DFT results

Compound, Space group, Method, Remark, Result
BaPdC₂O₆, R3̄m, DFT-PBEsol, -, "conventional cell volume (hexagonal axes, 30 atoms) 380.0 Å³"
LiTl2GaF6, Fm-3m, DFT (r2SCAN), -, conventional cell volume (40 atoms) 553.6 Å³
Na2BaCe2As4, R-3m, r2SCAN+rVV10, -, conventional cell volume (hexagonal axes) 748.7 Å³; number of formula units Z 3
TbHCl₂, P6₃/mmc, rev-vdW-DF2, -, conventional cell volume 156.9 Å³; number of atoms in the cell 8; volume per atom 19.61 Å³
Ba₆ZnSnO₂, Pmma, DFT-PBEsol, -, conventional cell volume (20 atoms) 618.6 Å³
ScAsS, P4/nmm, PET-OMat-S (machine-learned potential), -, conventional cell volume 110.1 Å³; number of atoms in the cell 6
LiCa₂NSe, P4/mmm, LAK, -, conventional cell volume 94.09 Å³; number of atoms in the cell 5
Mg₄Mn₅Te₃O₁₈, P1̄, hybrid DFT (HSE06), -, conventional cell volume 697.2 Å³; number of formula units Z 2
sphalerite zinc selenide, -, Stillinger-Weber (force field), -, conventional cell volume 182.2 Å³; number of atoms in the cell 8
Hg₂CdSe₃, Cc, DFT (r2SCAN), -, conventional cell volume 702.7 Å³; number of formula units Z 4; volume per atom 29.28 Å³
LiSc₂SbO₆, Pmn2₁, DFT (r2SCAN), -, conventional cell volume (20 atoms) 233.2 Å³
Fe₂Co₃ZnO₈, Imm2, MACE-MPA-0 (machine-learned potential), -, conventional cell volume (Z = 2) 300.5 Å³
Er₃CuGe₃, C2/m, DFT (r2SCAN), -, conventional cell volume 563.4 Å³; number of formula units Z 4
LiBeAsO₄, I4̄, DFT (r2SCAN), -, conventional cell volume 148.4 Å³; number of atoms in the cell 14; volume per atom 10.60 Å³
Zr₃TiBi₂Sb₂, P3m1, PET-OMat-S (machine-learned potential), -, conventional cell volume 202.2 Å³; number of atoms in the cell 8
Zr3CN2, C2/m, MACE-MPA-0 (machine-learned potential), -, conventional cell volume (Z = 4) 299.1 Å³
MnCoNbSi2, I-4m2, DFT-PBEsol, not the ground state, conventional cell volume (10 atoms) 129.1 Å³
CaPd3, Pm-3m, DFT (r2SCAN), -, conventional cell volume 68.28 Å³; number of formula units Z 1; volume per atom 17.07 Å³
Rb₂MgCl₂Br₂, I4/mmm, r2SCAN+rVV10, -, conventional cell volume 418.3 Å³; number of formula units Z 2
K₂OsZnC₆N₆, Fm3̄m, DFT-PBEsol, -, conventional cell volume 1173 Å³; number of atoms in the cell 64
CsYHgSe₃, Cmcm, r2SCAN+rVV10, -, conventional cell volume (Z = 4) 740.9 Å³
In₄GaP₂As₃, R3m, DFT-PBEsol, -, conventional cell volume (hexagonal axes) 780.1 Å³; number of formula units Z 3
Cs, Fm-3m, DFT (r2SCAN), -, conventional cell volume 498.0 Å³; number of atoms in the cell 4
rock salt zirconium nitride, -, DFT (LDA), -, conventional cell volume (8 atoms) 91.79 Å³